First-principles data

formula  space group  method  result
ScPt2In  Cmcm  SevenNet-0 (machine-learned potential)  volume of the conventional unit cell (Z = 4) 281.7 Å³; volume per atom 17.61 Å³
Ba₂PI  R3̄m  AM05  volume of the conventional unit cell (hexagonal axes, Z = 3) 478.7 Å³; volume per atom 39.90 Å³
Bi3Se4  R-3m  LDA  volume of the conventional unit cell (hexagonal axes) 576.0 Å³; number of formula units Z 3
α-quartz GeO2  P3121  PBE  volume of the conventional unit cell 129.6 Å³; number of atoms in the cell 9; volume per atom 14.40 Å³